Calculated properties

HISS predicts that Ti5In3 (Cmmm) has a volume of the conventional unit cell of 294.6 Å³ and a number of formula units Z of 2.
r2SCAN+rVV10 gives the barium gallium iodide Ba4GaI3 (#12) a volume of the conventional unit cell of 691.0 Å³ and a number of formula units Z of 2.
SevenNet-l3i5 (machine-learned potential) gives Be4ZnS2Se3 (#119) a volume of the conventional unit cell of 347.0 Å³, a number of formula units Z of 2 and a volume per atom of 17.35 Å³.
DFT-PBEsol gives RbTeO4F (P-1) a volume of the conventional unit cell (14 atoms) of 264.5 Å³ and a volume per atom of 18.89 Å³.
PET-OMAD-S (machine-learned potential) predicts that CuPt-ordered InGaAs2 (R3m) has a volume of the conventional unit cell (hexagonal axes) of 306.1 Å³ and a number of formula units Z of 3.
AM05 gives Cs2Zn3N2Te (P6/mmm) a volume of the conventional unit cell (Z = 1) of 236.2 Å³.
DFT (r2SCAN) gives the Mg-Ta-Os-Al compound MgTaOsAl (#216) a volume of the conventional unit cell of 247.5 Å³, a number of formula units Z of 4 and a volume per atom of 15.47 Å³.
DFT-PBE predicts that Sn2NF4Br (#47) has a volume of the conventional unit cell (Z = 1) of 179.6 Å³.
PET-OMATPES (a learned potential that was trained on r2SCAN), at its own relaxed structure and not DFT's predicts that nitinol austenite has a volume of the conventional unit cell (2 atoms) of 26.70 Å³.
DFT (r2SCAN) predicts that the yttrium cobalt carbide YCoC (#131) has a volume of the conventional unit cell of 91.09 Å³ and a number of atoms in the cell of 6.
r2SCAN+rVV10 predicts that Au2P3 (C2/m) has a volume of the conventional unit cell (20 atoms) of 378.6 Å³.
DFT-PBEsol predicts that the barium tungsten selenide BaW3Se3 (#176) has a volume of the conventional unit cell (Z = 2) of 306.9 Å³.
DFT-PBE predicts that Pd8PI (#81) has a volume of the conventional unit cell of 165.7 Å³ and a number of atoms in the cell of 10.
DFT-PBEsol gives hexagonal close-packed ruthenium a volume of the conventional unit cell of 26.62 Å³ and a number of atoms in the cell of 2.
MACE-MPA-0 (machine-learned potential) predicts that Hg2SSe (P3m1) has a volume of the conventional unit cell of 116.3 Å³, a number of formula units Z of 1 and a volume per atom of 29.06 Å³.
hybrid DFT (HSE06) gives ordered Cs0.5K1.5O (#164) a volume of the conventional unit cell (12 atoms) of 326.2 Å³ and a volume per atom of 27.18 Å³.